CsRbAuBr [R3m, #160] by r2SCAN+rVV10 => absolute value of eQV_zz/h at the rubidium nucleus 1.80 MHz, max. NQR freq. (Rb) 0.901 MHz, electric field gradient (EFG) Vzz at bromine nuclei 0.166 ×10²¹ V/m², η of the EFG at Br 0.00, absolute value of eQV_zz/h at the bromine nucleus 1.24 MHz, max. NQR freq. (Br) 0.620 MHz
GdBi2O4Br [P4/mmm, #123] by DFT-r2SCAN => absolute value of eQV_zz/h at the bismuth nucleus 221 MHz, max. NQR freq. (Bi) 36.8 MHz, electric field gradient (EFG) Vzz at oxygen nuclei 6.80 ×10²¹ V/m², η of the EFG at O 0.89, absolute value of eQV_zz/h at the oxygen nucleus 4.21 MHz, max. NQR freq. (O) 1.13 MHz
Ba2AlIr3O12 [R-3m, #166] by DFT-r2SCAN => absolute value of eQV_zz/h at the aluminum nucleus 0.295 MHz, max. NQR freq. (Al) 0.087 MHz
LaScAg [P4/nmm, #129] by DFT-r2SCAN => absolute value of eQV_zz/h at the scandium nucleus 6.69 MHz, max. NQR freq. (Sc) 1.43 MHz, electric field gradient (EFG) Vzz at silver nuclei 5.14 ×10²¹ V/m², η of the EFG at Ag 0.00
C30H24F6N8O8S2Zn [P-1] by r2SCAN+rVV10 => absolute value of eQV_zz/h at the sulfur nucleus 3.52 MHz, max. NQR freq. (S) 1.92 MHz
Zn2Al2Sn [I4/mmm, #139] by DFT-r2SCAN => absolute value of eQV_zz/h at the aluminum nucleus 2.56 MHz, max. NQR freq. (Al) 0.767 MHz
MgCrCl4 [C2/c, #15] by r2SCAN+U+rVV10 => absolute value of eQV_zz/h at the chromium nucleus 24.0 MHz, max. NQR freq. (Cr) 12.1 MHz
Rb2CaF4 [I4/mmm, #139] by DFT-r2SCAN => absolute value of eQV_zz/h at the calcium nucleus 0.037 MHz, max. NQR freq. (Ca) 0.008 MHz